Compound & Symmetry & Method & Result \\
\hline
Li2TlGaSe4 & Ama2 & DFT (PBEsol) & volume of the conventional unit cell 793.7 Å³; number of atoms in the cell 32 \\
Li2GeMoS6 & R-3 & DFT (r2SCAN) & volume of the conventional unit cell (hexagonal axes) 534.1 Å³; number of atoms in the cell 30 \\
trigonal Ba$_7$AgGa$_5$Se$_{15}$ & P31c, No. 159 & r2SCAN+rVV10 & volume of the conventional unit cell (Z = 2) 1625 Å³ \\
orthorhombic BaAg$_2$AlSe$_4$ & I222, No. 23 & r2SCAN-L & volume of the conventional unit cell 416.3 Å³; number of atoms in the cell 16 \\
orthorhombic Ca$_2$YAu$_3$ & Cmmm, No. 65 & DFT (LDA) & volume of the conventional unit cell (Z = 2) 258.1 Å³ \\
La2O2(OH)F & P1 & r2SCAN+rVV10 & volume of the conventional unit cell 103.2 Å³; number of atoms in the cell 7 \\
ScTi3N4 & Pm-3m & PET-OMAD-S (machine-learned potential) & volume of the conventional unit cell (Z = 1) 77.23 Å³ \\
tetragonal Mg$_2$BeZn$_2$Te$_5$ & I$\bar{4}$m2, No. 119 & DFT (PBEsol) & volume of the conventional unit cell 574.5 Å³; number of atoms in the cell 20; volume per atom 28.73 Å³ \\
monoclinic SrZn$_5$Se$_6$ & C2/m, No. 12 & DFT (r2SCAN) & volume of the conventional unit cell (24 atoms) 517.6 Å³ \\
cubic Pd$_7$Fe & Fm$\bar{3}$m, No. 225 & DFT (LDA) & volume of the conventional unit cell 445.7 Å³; number of atoms in the cell 32; volume per atom 13.93 Å³ \\
trigonal Co$_2$NiSi$_6$ & P$\bar{3}$m1, No. 164 & DFT (PBEsol) & volume of the conventional unit cell (Z = 1) 114.1 Å³; volume per atom 12.68 Å³ \\
MgNi3C & Pm-3m & hybrid DFT (HSE06) & volume of the conventional unit cell 53.90 Å³; number of atoms in the cell 5 \\
monoclinic Li$_5$ScO$_4$ & P2/m, No. 10 & DFT (r2SCAN) & volume of the conventional unit cell (10 atoms) 87.40 Å³ \\
trigonal GaAlBP$_3$ & P3m1, No. 156 & DFT (PBEsol) & volume of the conventional unit cell 103.8 Å³; number of formula units Z 1; volume per atom 17.29 Å³ \\
anatase TiO2 & I41/amd & DFT (PBEsol) & volume of the conventional unit cell (12 atoms) 136.2 Å³ \\
WO3 & Pm-3m & rSCAN & volume of the conventional unit cell 54.80 Å³; number of atoms in the cell 4 \\
cubic RbCaCl$_3$ & Pm$\bar{3}$m, No. 221 & MACE-MPA-0 (machine-learned potential) & volume of the conventional unit cell 159.9 Å³; number of atoms in the cell 5 \\
CuBiTeCl2 & Cmcm & r2SCAN+D3(BJ) & volume of the conventional unit cell (20 atoms) 503.9 Å³ \\
C49 HfSi$_2$ & Cmcm, No. 63 & DFT (LDA) & volume of the conventional unit cell (12 atoms) 186.5 Å³ \\
trigonal Sn$_2$As$_2$S$_5$ & P$\bar{3}$m1, No. 164 & DFT (r2SCAN) & volume of the conventional unit cell 202.9 Å³; number of formula units Z 1 \\
tetragonal LaYPt$_2$B$_2$N$_2$ & P4mm, No. 99 & DFT (r2SCAN) & volume of the conventional unit cell (Z = 1) 110.6 Å³ \\
hexagonal Na$_5$LiTe$_6$ & P$\bar{6}$2m, No. 189 & DFT (PBEsol) & volume of the conventional unit cell (12 atoms) 363.4 Å³ \\
D03 Fe3Ga & Fm-3m & AM05 & volume of the conventional unit cell (Z = 4) 181.3 Å³ \\
trigonal YCu$_3$(OH)$_6$Cl$_3$ & P$\bar{3}$m1, No. 164 & DFT (r2SCAN) & volume of the conventional unit cell (Z = 1) 221.3 Å³ \\